Zr2V3Si (P63/mmc) by r²SCAN => ε2 at 3 eV excluding the intraband (Drude) term 17, ε2 at 5 eV excluding the intraband (Drude) term 11
Rh₅PdGa₆ (Immm) by r²SCAN => ε2 at 0.5 eV excluding the intraband (Drude) term 53, ε2 at 0.75 eV excluding the intraband (Drude) term 28, ε2 at 1 eV excluding the intraband (Drude) term 21, ε2 at 1.25 eV excluding the intraband (Drude) term 19, ε2 at 1.5 eV excluding the intraband (Drude) term 17, ε2 at 2 eV excluding the intraband (Drude) term 12
BaAuZn (P63/mmc) by r²SCAN => ε2 at 0.5 eV excluding the intraband (Drude) term 30, ε2 at 0.75 eV excluding the intraband (Drude) term 26, ε2 at 1 eV excluding the intraband (Drude) term 34, ε2 at 1.25 eV excluding the intraband (Drude) term 23, ε2 at 1.5 eV excluding the intraband (Drude) term 15, ε2 at 2 eV excluding the intraband (Drude) term 12
ZrCuAu (P-6m2) by r²SCAN => ε2 at 0.5 eV excluding the intraband (Drude) term 50, ε2 at 0.75 eV excluding the intraband (Drude) term 44, ε2 at 1 eV excluding the intraband (Drude) term 36, ε2 at 1.25 eV excluding the intraband (Drude) term 46, ε2 at 1.5 eV excluding the intraband (Drude) term 33, ε2 at 2 eV excluding the intraband (Drude) term 22
MoIr₅ (P-62m) by r²SCAN => ε2 at 3 eV excluding the intraband (Drude) term 26, ε2 at 5 eV excluding the intraband (Drude) term 11
Ca₂Rh₂GaSn₃ (Cm) by r²SCAN => ε2 at 3 eV excluding the intraband (Drude) term 11, ε2 at 5 eV excluding the intraband (Drude) term 7.9
BaPt₂Sb₂ (C2/m) by r2SCAN+rVV10 => ε2 at 3 eV excluding the intraband (Drude) term 9.7, ε2 at 5 eV excluding the intraband (Drude) term 7.8
Sr₂AuZn₄Ge₃ (P-4m2) by r²SCAN => ε2 at 0.5 eV excluding the intraband (Drude) term 28, ε2 at 0.75 eV excluding the intraband (Drude) term 18, ε2 at 1 eV excluding the intraband (Drude) term 21, ε2 at 1.25 eV excluding the intraband (Drude) term 17, ε2 at 1.5 eV excluding the intraband (Drude) term 15, ε2 at 2 eV excluding the intraband (Drude) term 18